{"compound": "KCrTiF6", "space_group": "P4mm", "method": "r2SCAN+U", "volume of the unit cell (9 atoms) [Å³]": 137.7}
{"compound": "AcB6", "space_group": "Pm-3m", "method": "r²SCAN", "unit cell volume [Å³]": 74.27, "number of formula units Z": 1}